Formula & Symmetry & Functional & Excess of the least direct gap over the band gap by DD-r2SCANH [eV] \\
\hline
ZnMoSeO6 & P2_12_12 & DD-r2SCANH with spin-orbit coupling & 0.08 \\
MgSiAsP & I2_12_12_1 & DD-r2SCANH with spin-orbit coupling & 0.00 \\
Zn3In2F8 & R-3m & DD-r2SCANH with spin-orbit coupling & 0.59 \\
lithium aluminum ditelluride (LiAlTe2) & I-42d & DD-r2SCANH with spin-orbit coupling & 0.00 \\
Ba2Mg3F10 & C2/m & DD-r2SCANH with spin-orbit coupling & 0.00 \\
CuIn3P2S2 & P-4m2 & DD-r2SCANH with spin-orbit coupling & 0.00 \\
Rb2PbO2 & P-1 & DD-r2SCANH with spin-orbit coupling & 0.00 \\
zirconium nitride fluoride (ZrNF) & P2_1/c & DD-r2SCANH with spin-orbit coupling & 0.46 \\